compound; system; method; remark; std. dev. of the +1/0 charge transition level (above VBM, over sites) [eV]
amorphous Ga2O3; Al on Ga's site; HSE06 hybrid DFT; "this method failed its lab check; a learned potential made the glass; the carrier often lies away from the defect"; 0.18